| Compound | Symmetry | Case | Theory | Remark | Result |
|---|---|---|---|---|---|
| Sr2AlVO6 | Fm-3m, cubic | - | DFT (r2SCAN) | - | Bader volume averaged over Sr sites 14.5 Å^3; Bader volume averaged over Al sites 3.2 Å^3; Bader volume averaged over V sites 6.1 Å^3; Bader volume averaged over O sites 11.8 Å^3 |
| Y2TeO6 | P21/c | at 600 K | DFT (r2SCAN) | - | upper cut-off frequency enclosing 50% of the integrated spectral thermal conductivity κ(ω) for 100 nm grains 66 cm-1; upper cut-off frequency enclosing 90% of the integrated spectral thermal conductivity κ(ω) for 100 nm grains 386 cm-1 |
| KNaTe | Pnma | Te vacancy | DD-RSH-CAM | further charges may be stable | (+/2+) CTL above the VBM 1.69 eV; (+/2+) CTL below the CBM 2.11 eV; (0/+) CTL above the VBM 2.60 eV; donor ionization energy (0/+) 1.19 eV |
| Cs2NpO2Cl4 | C2/m | - | r2SCAN+U | - | V/N 30 Å³/atom |
| Mg3Co2Sc2O8 | C2/m | - | hybrid DFT (HSE06) | - | calculated smallest direct band-gap energy Eg,dir 4.38 eV; density ρ 4.34 g/cc; formation energy with respect to competing phases 114 meV/atom |
| BaNiZn | P-6m2, hexagonal | - | SG4 | - | density of states N(E) averaged over approximately EF ± 0.2 eV 0.507 states/eV per atom; mean Fermi velocity ⟨vF⟩ 4.426 10⁵ m/s; ħω_p (directional average) 3.664 eV; in-plane Drude plasma frequency 3.836 eV; c-axis Drude plasma frequency 3.295 eV; direction-averaged ρλ 19.43 10⁻¹⁶ Ω m² |
| CrMnRh2 | P4/mmm, tetragonal | - | DFT (r2SCAN) | - | unscreened free-electron (Drude) plasma energy 5.61 eV; ħω of the lowest plasmon 10.32 eV; solar absorptance at zero transmittance 35 %; fraction of daylight transmitted by a 10-nm-thick film 15 %; spectral width of the indefinite-permittivity range 0.00 eV; ⟨ε2^inter⟩ (800–2500 nm) 44 |
| Ba7Ta3O15 | P1, triclinic | - | DFT (r2SCAN) | - | elastic constant C44 28.2 GPa; elastic constant C55 29.0 GPa; elastic constant C66 19.9 GPa; elastic constant C14 1.9 GPa; elastic constant C15 -5.0 GPa; elastic constant C16 -1.1 GPa |
| CaBiCr2O8 | F222, orthorhombic | - | r2SCAN+U | - | n(O 2p) per atom summed over filled states 4.8; mean energy of the filled oxygen 2p states measured from the Fermi level -4.37 eV |
| FeRuRh4 | Pmmm, orthorhombic | - | DFT (r2SCAN) | - | n(Fe 3d) per atom summed over filled states 6.5; mean energy of the filled iron 3d states measured from the Fermi level -3.56 eV; n(Ru 4d) per atom summed over filled states 7.1; mean energy of the filled ruthenium 4d states measured from the Fermi level -3.08 eV; n(Rh 4d) per atom summed over filled states 8.2; mean energy of the filled rhodium 4d states measured from the Fermi level -3.08 eV |
| Ti3GaAl2 | Cmmm, orthorhombic | - | DFT (r2SCAN) | - | Ti 3d projected DOS at the Fermi level (states/eV per Ti atom) 1.20; Ga 4s projected DOS at the Fermi level (states/eV per Ga atom) 0.009; Ga 4p projected DOS at the Fermi level (states/eV per Ga atom) 0.17; Al 3p projected DOS at the Fermi level (states/eV per Al atom) 0.17 |
| Ge7Si25 | P1 | - | r2SCAN+SOC | The undoped crystal's own electrons and holes change the coefficient by 10 μV/K or more up to 10¹⁹ per cm³ at 900 K, and the second set's often at heavier doping and lower temperature too. Those values hang on the gap, and on giving electrons and holes the same relaxation time. r2SCAN usually makes a gap too narrow. HSE06 gives these bands a gap of 1.04 eV | conductivity-to-relaxation-time ratio (undoped, most conductive direction, 600 K) 0.012 ×10¹⁸ per Ω m s; conductivity-to-relaxation-time ratio (undoped, most conductive direction, 900 K) 0.22 ×10¹⁸ per Ω m s; undoped conductivity-to-relaxation-time ratio in the second most conductive principal direction at 600 K 0.011 ×10¹⁸ per Ω m s; undoped conductivity-to-relaxation-time ratio in the second most conductive principal direction at 900 K 0.22 ×10¹⁸ per Ω m s; undoped conductivity-to-relaxation-time ratio in the third most conductive principal direction at 600 K 0.010 ×10¹⁸ per Ω m s; undoped conductivity-to-relaxation-time ratio in the third most conductive principal direction at 900 K 0.20 ×10¹⁸ per Ω m s |
| MgCd2Zn2S5 | Imm2, orthorhombic | - | DFT-PBEsol | - | lattice parameter a 3.942 Å; lattice parameter b 3.945 Å; c 28.24 Å; density ρ 4.085 g/cc; average nearest-neighbor distance 2.410 Å |
| amorphous SiO2-ZnO-TiO2 (24 mol% ZnO and 12 mol% TiO2, balance SiO2) | - | - | r2SCAN+rVV10 | a learned potential made the glass | density ρ 2.853 g/cc; Young's modulus 62.706 GPa; mean cationic coordination number ⟨CN⟩ 4.083; average bond length 1.740 Å; energy of formation ΔEf -2.742 eV per atom |
| La7Ir5 | C2/m, monoclinic | - | DFT (r2SCAN) | - | net magnetic moment μ 0.0 μB/atom |
| WC(11-20) deposited on monoclinic MoO2(100) | - | - | r2SCAN+rVV10 | - | work of separation per unit area 3.11 J/m²; shortest film–substrate distance 1.96 Å; Φ(WC) − Φ(MoO2) 0.37 eV |